{"formula": "AlB2-type CrB2", "sg": "P6/mmm", "xc": "DFT (r2SCAN)", "plasma frequency [eV]": 4.17, "rms Fermi velocity [×10⁵ m/s]": 3.75, "resistivity times mean free path [×10⁻¹⁶ Ω m²]": 11.9, "lowest plasma frequency [eV]": 3.71, "highest plasma frequency [eV]": 4.95, "resistivity times mean free path along best axis [×10⁻¹⁶ Ω m²]": 8.89}
{"formula": "CaPtZnGa2", "sg": "Imm2", "xc": "DFT (r2SCAN)", "plasma frequency [eV]": 5.97, "rms Fermi velocity [×10⁵ m/s]": 7.77, "resistivity times mean free path [×10⁻¹⁶ Ω m²]": 11.3, "lowest plasma frequency [eV]": 5.68, "highest plasma frequency [eV]": 6.25, "resistivity times mean free path along best axis [×10⁻¹⁶ Ω m²]": 9.94}
{"formula": "HfTiNb2C4", "sg": "P2/m", "xc": "DFT (r2SCAN)", "plasma frequency [eV]": 5.59, "rms Fermi velocity [×10⁵ m/s]": 6.66, "resistivity times mean free path [×10⁻¹⁶ Ω m²]": 10.8, "lowest plasma frequency [eV]": 5.47, "highest plasma frequency [eV]": 5.67, "resistivity times mean free path along best axis [×10⁻¹⁶ Ω m²]": 10.5}
{"formula": "MoCoNi4", "sg": "C2/m", "xc": "DFT (r2SCAN)", "plasma frequency [eV]": 3.04, "rms Fermi velocity [×10⁵ m/s]": 2.48, "resistivity times mean free path [×10⁻¹⁶ Ω m²]": 15.0, "lowest plasma frequency [eV]": 2.64, "highest plasma frequency [eV]": 3.37, "resistivity times mean free path along best axis [×10⁻¹⁶ Ω m²]": 12.2}